Simulation summary

AgPd₂H [Cmcm]
functional: r2SCAN
total magnetic moment per formula unit: 0.00 μB